First-principles data

| formula | space group | case | experimental value | method | calculated Eg [eV] |
|---|---|---|---|---|---|
| tetragonal Hf2MoC2N | I4mm | - | - | DFT-PBEsol | 0.0 |
| zinc-blende ZnSe | - | (110) in-plane biaxial strain of +3% | unstrained ZnSe (F-43m): band gap = 2.7 eV (bulk) | HSE03 | 1.9 |
| monoclinic CdAs4 | P2_1/c | - | - | DFT-r2SCAN | 0.0 |
| trigonal NaCo2O4H | P-3m1 | - | - | DFT-HSE06 | 4.0 |
| cubic KNaMg2H6 | Fm-3m | - | - | r2SCAN+rVV10 | 3.5 |
| trigonal PbAl2C2 | P-3m1 | - | - | DFT-PBE | 0.0 |
| TlGaPAs | R3m | - | - | LDA (VWN) | 0.0 |
| orthorhombic K2Ti3O7 | Aem2 | - | - | DFT-HSE06 | 5.3 |